Crystal & Symmetry & Functional & Result \\
\hline
Bi$_{3}$PbIn$_{4}$ & I4/mcm & r2SCAN+rVV10 & volume of the unit cell 930.6 Å³; number of formula units Z 4 \\
Al$_{2}$YLuO$_{6}$ & R3 & r²SCAN & volume of the unit cell (hexagonal axes, 30 atoms) 300.9 Å³ \\
Hf$_{2}$La$_{2}$SiO$_{9}$ & C2/m & GGA-PBEsol & volume of the unit cell 751.2 Å³; number of atoms in the cell 56 \\
Hf3TiC4 & P4/mmm & HSE & volume of the unit cell 95.44 Å³; number of formula units Z 1 \\
Ga$_{5}$PSb$_{4}$ & Imm2 & PBEsol+D3 & volume of the unit cell 534.3 Å³; number of formula units Z 2 \\
TaV$_{2}$TiC$_{4}$ & Pmm2 & HSE & volume of the unit cell 77.05 Å³; number of atoms in the cell 8 \\
Na2CdSnTe4 & I-4 & HSE & volume of the unit cell (16 atoms) 617.7 Å³ \\
Cd$_{3}$STe$_{2}$ & Cm & GGA-PBEsol & volume of the unit cell (Z = 2) 370.0 Å³ \\
ordered Ta$_{0.5}$Nb$_{0.5}$C & Pmm2 & PET-OMat-S (machine-learned potential) & volume of the unit cell (4 atoms) 46.71 Å³ \\
Cd3Be3S2Se4 & P3m1 & AM05 & volume of the unit cell (12 atoms) 256.8 Å³ \\
Mg3Rh2PdSn3 & P-62m & r²SCAN & volume of the unit cell (Z = 1) 160.7 Å³ \\
InGe$_{5}$N$_{7}$ & F$\bar{4}$3m & r²SCAN & volume of the unit cell 608.9 Å³; number of formula units Z 4; volume per atom 11.71 Å³ \\
GaP & P42/mnm & HSE & volume of the unit cell 171.6 Å³; number of atoms in the cell 8 \\
InAl5P3Sb3 & P3m1 & PET-OMat-S (machine-learned potential) & volume of the unit cell 313.0 Å³; number of formula units Z 1 \\
rock-salt potassium fluoride & - & GGA-PBEsol & volume of the unit cell 149.7 Å³; number of formula units Z 4 \\
orthorhombic platinum monosilicide & - & HISS & volume of the unit cell (Z = 4) 118.0 Å³ \\
Bi$_{3}$Au$_{8}$Ca & R3m & r²SCAN & volume of the unit cell (hexagonal axes) 773.6 Å³; number of formula units Z 3; volume per atom 21.49 Å³ \\
ZnNi$_{2}$Sc & Immm & HISS & volume of the unit cell 107.9 Å³; number of atoms in the cell 8 \\
KRb3F2Cl2 & Pm & PBE+D3(BJ) & volume of the unit cell 247.8 Å³; number of formula units Z 1 \\
Cu$_{5}$AuPt$_{2}$ & I4/mmm & EAM (force field) & volume of the unit cell (Z = 2) 203.8 Å³ \\
Al$_{4}$NAs$_{2}$Sb & I$\bar{4}$ & SevenNet-l3i5+D3(BJ) (machine-learned potential) & volume of the unit cell (Z = 2) 321.7 Å³ \\
WInSr$_{2}$O$_{6}$ & P2$_{1}$/c & r2SCAN+U & volume of the unit cell 266.8 Å³; number of atoms in the cell 20 \\
Pd$_{10}$Ni$_{8}$Ti$_{4}$ScLu & P4/mmm & r²SCAN & volume of the unit cell 329.8 Å³; number of formula units Z 1 \\
ordered Zr$_{0.2}$Ti$_{0.8}$Fe & P4/mmm & MACE-MPA-0 (machine-learned potential) & volume of the unit cell 135.1 Å³; number of atoms in the cell 10 \\